[r²SCAN] K3ZnNp2O9 (P-3m1, no. 164): unit-cell volume (15 atoms) = 213.3 Å³, volume per atom = 14.22 Å³
[r2SCAN+rVV10] NbMn2Ga (Fm-3m, no. 225): unit cell volume (16 atoms) = 236.4 Å³
[CHGNet 0.3.0 (machine-learned potential)] TaWTiN3 (Cm, no. 8): volume of the conventional unit cell = 125.2 Å³, number of atoms in the cell = 12
[SevenNet-l3i5 (machine-learned potential)] NiCoAl2 (P4/mmm, no. 123): cell volume = 47.64 Å³, number of atoms in the cell = 4
[SevenNet-l3i5 (machine-learned potential)] Sr3Ga (Fm-3m, no. 225): volume of the conventional unit cell (16 atoms) = 599.2 Å³, volume per atom = 37.45 Å³
[r²SCAN] Y2ReAl3 (P63/mmc, no. 194): volume of the conventional unit cell (12 atoms) = 234.2 Å³, volume per atom = 19.52 Å³
[r2SCAN+D3(BJ)] Ca2AuAs (Fm-3m, no. 225): cell volume (Z = 4) = 369.7 Å³
[r2SCAN+rVV10] TeOF2 (Pca21, no. 29): conventional cell volume = 252.6 Å³, number of atoms in the cell = 16
[r²SCAN] Ba3MgGa3 (P63/mmc, no. 194): unit-cell volume = 472.8 Å³, number of atoms in the cell = 14
[r²SCAN] HfPd5Si (P4/mmm, no. 123): cell volume = 108.8 Å³, number of atoms in the cell = 7, volume per atom = 15.54 Å³
[PET-MAD-S 1.6 (machine-learned potential)] ordered MgS0.6Te0.4 (Immm, no. 71): unit cell volume = 420.5 Å³, number of atoms in the cell = 20
[rVV10] Kr (Im-3m, no. 229): cell volume = 85.46 Å³, number of atoms in the cell = 2, volume per atom = 42.73 Å³
[SevenNet-0 (machine-learned potential)] BaCaSnO4 (Cmcm, no. 63): unit cell volume = 439.3 Å³, number of formula units Z = 4, volume per atom = 15.69 Å³
[r2SCAN+rVV10] NaLi3S2 (P4/nmm, no. 129): unit cell volume = 194.5 Å³, number of formula units Z = 2, volume per atom = 16.21 Å³
[r²SCAN] PbZrO3 (Amm2, no. 38): volume of the unit cell (Z = 2) = 146.9 Å³
[r2SCAN+rVV10] W(BO3)2 (C2/m): unit cell volume = 212.0 Å³, number of formula units Z = 2
[r²SCAN] Nb6Mn16Si7 (Fm-3m): unit cell volume (Z = 4) = 1546 Å³, volume per atom = 13.33 Å³
[HSE] Hg3Te2Cl2 (I213): cell volume = 877.8 Å³, number of atoms in the cell = 28
[r²SCAN] Na2CaMgF6 (P21/c, no. 14): cell volume (Z = 2) = 252.2 Å³, volume per atom = 12.61 Å³
[GGA-PBEsol] HfTi2SiC4 (P3m1, no. 156): volume of the unit cell (Z = 1) = 102.3 Å³
[MACE-MPA-0 (machine-learned potential)] bixbyite Gd2O3: cell volume V (80 atoms) = 1278 Å³
[GFN1-xTB (tight binding)] Ti5MoN6 (P-3m1, no. 164): cell volume (Z = 1) = 114.0 Å³, volume per atom = 9.504 Å³
[SevenNet-l3i5 (machine-learned potential)] HfZrCo2Ni2Zn2 (P-4m2): volume of the unit cell = 112.0 Å³, number of formula units Z = 1
[MACE-MPA-0+D3(BJ) (machine-learned potential)] zinc-blende GaSb (F-43m): unit cell volume (Z = 4) = 229.8 Å³
[r²SCAN] pyrochlore Yb2V2O7: conventional cell volume = 981.2 Å³, number of formula units Z = 8
[r²SCAN] Li2ZnIn2Se4S (Cm, no. 8): volume of the conventional unit cell = 495.3 Å³, number of atoms in the cell = 20
[GGA-PBEsol] RbLiRuF6 (P312, no. 149): volume of the conventional unit cell = 147.5 Å³, number of atoms in the cell = 9
[r2SCAN+rVV10] NiSn2 (Pnma): unit cell volume = 236.5 Å³, number of atoms in the cell = 12
[MACE-MPA-0 (machine-learned potential)] MgCAg3 (Pm-3m, no. 221): unit cell volume = 84.09 Å³, number of formula units Z = 1
[SevenNet-0 (machine-learned potential)] NaClF (I4/mmm, no. 139): unit cell volume (Z = 4) = 223.1 Å³
[SevenNet-0 (machine-learned potential)] LuNbS4 (C2/c): unit cell volume = 512.2 Å³, number of formula units Z = 4
[r²SCAN] La2HfRh4Sn3 (P-4m2, no. 115): unit cell volume = 217.9 Å³, number of atoms in the cell = 10